DFT results

With a learned potential, harmonic, on a structure that the potential relaxed and DFT didn't, we obtain for LiNbWO6 (space group P-421m) a MLIP-predicted lowest ω_opt(Γ) (< 0 if imaginary) of 33 cm-1, a highest zone-centre mode wavenumber from an ML force field neglecting LO/TO splitting of 970 cm-1, a lowest vibrational wavenumber among modes that double the unit cell (machine-learned force field, negative when imaginary) of -40 cm-1, a largest imaginary phonon frequency from a machine-learning potential (given as negative, 0 if none) of -40 cm-1 and a highest phonon wavenumber calculated with a machine-learning force field of 978 cm-1.
Calculations on TlSr₂TaO₆ (space group I4/m) with r2SCAN yield an electronic part of the relative permittivity at the r²SCAN level of 4.62.
Calculations on Li₂Mg₄O₅ (space group P3̄m1) with r2SCAN yield a CBM effective mass of 0.43 m_0.
With PBE, we obtain for RbLiWO₄ (space group I4̄) a mass per unit volume of 4.08 g/cc, an E_compound − E_competing phases of -43 meV/atom and an E_coh of 5.60 eV/atom.